Ir₄ScErSi₄ in Pmma, no. 51 by DFT-PBE → unit cell volume (20 atoms) 327.4 Å³, volume per atom 16.37 Å³
pyrite-type PdSe$_2$ by DFT-PBE → volume of the conventional unit cell 246.5 Å³, number of formula units Z 4, volume per atom 20.54 Å³
VMn2H2 in P-3m1 by DFT-PBEsol → volume of the unit cell 38.20 Å³, number of atoms in the cell 5
Ta$_2$W$_3$Ni in R$\bar{3}$m, No. 166 by DFT (r2SCAN) → unit cell volume (hexagonal axes, 18 atoms) 289.5 Å³
TiSi$_2$N$_4$ in R3m, No. 160 by DFT-PBEsol → unit-cell volume (hexagonal axes, Z = 6) 386.8 Å³, volume per atom 9.209 Å³
Ti2W3 in Fmmm by DFT-PBEsol → unit-cell volume (20 atoms) 313.9 Å³
B2 CoAl by AM05 → conventional cell volume 22.48 Å³, number of formula units Z 1
Ta$_3$MoAu$_2$ in Amm2, No. 38 by DFT-PBEsol → conventional cell volume (Z = 2) 202.3 Å³, volume per atom 16.86 Å³
CrAs2 in Pnnm by DFT (r2SCAN) → unit-cell volume 106.5 Å³, number of atoms in the cell 6, volume per atom 17.75 Å³
Nd2Ge2O7 in C2/m by DFT (r2SCAN) → cell volume V 337.0 Å³, number of atoms in the cell 22, volume per atom 15.32 Å³
Mg3Hg2Te5 in R3m by DFT (r2SCAN) → volume of the conventional unit cell (hexagonal axes, 30 atoms) 1034 Å³
Li$_2$ScTiO$_4$ in Imm2, No. 44 by r2SCAN+U → cell volume V 154.6 Å³, number of atoms in the cell 16, volume per atom 9.660 Å³
Cd$_2$AgAlTe$_4$ in I$\bar{4}$2m, No. 121 by DFT (LDA) → volume of the unit cell 493.9 Å³, number of formula units Z 2
CuPt-type Ga$_2$SbAs by r2SCAN+rVV10 → volume of the conventional unit cell (hexagonal axes, 12 atoms) 305.6 Å³
Ba$_2$La$_2$TeS$_3$ in Cm, No. 8 by DFT (r2SCAN) → unit cell volume 495.5 Å³, number of formula units Z 2
TiAu2 in I4/mmm by PET-OMat-S (machine-learned potential) → volume of the unit cell 102.8 Å³, number of atoms in the cell 6
InSb2Se4 in R-3m by r2SCAN+rVV10 → volume of the conventional unit cell (hexagonal axes) 552.9 Å³, number of atoms in the cell 21
TiMoSe$_3$Te in P3m1, No. 156 by PBE+D3(BJ) → conventional cell volume 127.9 Å³, number of formula units Z 1
YZrZn$_4$ in F$\bar{4}$3m, No. 216 by AM05 → conventional cell volume (Z = 4) 411.8 Å³
WMoCuAl$_5$ in P4/mmm, No. 123 by DFT (r2SCAN) → unit cell volume 115.8 Å³, number of atoms in the cell 8
La$_2$GaSi$_2$Ge in P$\bar{6}$m2, No. 187 by DFT (r2SCAN) → cell volume (6 atoms) 136.2 Å³
NiAs-type RhBi in P6$_3$/mmc, No. 194 by DFT (r2SCAN) → volume of the unit cell (4 atoms) 84.40 Å³
ScPdCuGe2 in I-4m2 by HSE03 → unit cell volume 165.4 Å³, number of formula units Z 2
Zn$_3$Al$_4$Ga in R$\bar{3}$m, No. 166 by DFT (r2SCAN) → cell volume V (hexagonal axes) 373.4 Å³, number of atoms in the cell 24